Task: estimate the MS0 result for Li1 Nb1 Os1 Sn1 (F$\bar{4}$3m, #216).
Answer: unit cell volume 248.9 Å³, number of atoms in the cell 16 and volume per atom 15.55 Å³

Task: estimate the PW91 result for wurtzite gallium phosphide (P6$_3$mc, #186).
Answer: unit cell volume (Z = 2) 84.95 Å³

Q: What does PBE give for iron diantimonide (Pnnm, #58)?
A: The unit cell volume is 123.8 Å³ and the number of formula units Z is 2.

Task: estimate the HSE06 result for spinel zinc gallate (Fd$\bar{3}$m, #227).
Answer: unit cell volume 582.5 Å³ and number of atoms in the cell 56

Task: estimate the r2SCAN+D4 result for Bi16 Se3 (R$\bar{3}$m, #166).
Answer: unit cell volume (hexagonal axes) 1962 Å³ and number of atoms in the cell 57

Task: estimate the r2SCAN result for B2 Fe5 Y1 (Immm, #71).
Answer: unit cell volume 188.3 Å³ and number of atoms in the cell 16

Task: estimate the r2SCAN result for Mg (Fm-3m).
Answer: unit cell volume (4 atoms) 90.22 Å³ and volume per atom 22.55 Å³

Task: estimate the optB88-vdW result for WGe2 (P6222).
Answer: unit cell volume 141.9 Å³, number of formula units Z 3 and volume per atom 15.77 Å³

Q: What does r2SCAN give for Co1 Li5 Ni2 Si4 (P$\bar{3}$m1, #164)?
A: The unit cell volume is 137.3 Å³ and the number of formula units Z is 1.

Task: estimate the r2SCAN result for Fe15 Ti16 Zr1 (Fm$\bar{3}$m, #225).
Answer: unit cell volume 1784 Å³ and number of atoms in the cell 128

Q: What does HSE12 give for Al1 In2 Sb3 (P3m1, #156)?
A: The unit cell volume (Z = 2) is 394.2 Å³.

Task: estimate the r2SCAN+rVV10 result for Cs1 O3 Ru1 (P$\bar{6}$m2, #187).
Answer: unit cell volume (10 atoms) 172.4 Å³ and volume per atom 17.24 Å³

Q: What does PBEsol give for Ca1 Cu1 Fe1 Ge2 (I$\bar{4}$m2, #119) (remark: not the ground state)?
A: The unit cell volume (Z = 2) is 167.1 Å³.

Q: What does r2SCAN+U give for Cr1 Fe1 K4 O8 (Cm, #8)?
A: The unit cell volume is 463.7 Å³ and the number of formula units Z is 2.

Q: What does PBE give for Al3 B1 N4 (Pmm2, #25)?
A: The unit cell volume is 75.30 Å³ and the number of atoms in the cell is 8.

Task: estimate the r2SCAN result for wurtzite beryllium selenide (P6$_3$mc, #186).
Answer: unit cell volume 69.07 Å³ and number of atoms in the cell 4

Task: estimate the r2SCAN result for Cu1 Ga3 Gd1 (I4mm, #107).
Answer: unit cell volume (Z = 2) 177.9 Å³

Task: estimate the PBEsol result for Ag1 K1 Sc2 Te4 (P2/m, #10).
Answer: unit cell volume (Z = 1) 225.4 Å³

Q: What does r2SCAN give for CsRbTe (P4/nmm)?
A: The unit cell volume is 335.5 Å³ and the number of atoms in the cell is 6.

Task: estimate the PET-OMAD-S (machine-learned potential) result for Cl4 K1 Rb3 (Pm$\bar{3}$m, #221).
Answer: unit cell volume 272.0 Å³ and number of atoms in the cell 8

Task: estimate the PBE result for Se1 Te5 Zn6 (P$\bar{3}$m1, #164).
Answer: unit cell volume (12 atoms) 284.4 Å³

Q: What does r2SCAN+rVV10 give for Al1 Ga1 Pd2 (P4/mmm, #123)?
A: The unit cell volume (4 atoms) is 56.87 Å³.

Q: What does r2SCAN give for Al3 Co2 Mg1 (P4/mmm, #123)?
A: The unit cell volume is 82.07 Å³ and the number of atoms in the cell is 6.

Task: estimate the AM05 result for Ba1 Hg1 S2 (Pmc2$_1$, #26).
Answer: unit cell volume 442.9 Å³, number of atoms in the cell 16 and volume per atom 27.68 Å³